DFT results

## SrMn2H6 (space group P6/mmm), double counting: fixed, kelvin: 600
PBEsol+DMFT at 600 K with a fixed double counting results
proportion of states on the magnetic ions at the poorer edge of the DMFT band gap, defined as 0 if the gap is absent or set by a broad band: 0.0 %

## BaCd2Bi2 (space group I4/mmm)
r²SCAN+rVV10 results
mean atomic volume: 32.1 Å³ per atom

## K4TiSiS6 (space group Cm), gap: HSE06, wavelength: 589, thickness: 500
an independent-particle absorption spectrum (r²SCAN, shifted to HSE06's gap) results
Abbe number Vd: 14.1

## RbTlF4 (space group P-3m1)
HSE06 hybrid DFT results
E_form: -2.21 eV per atom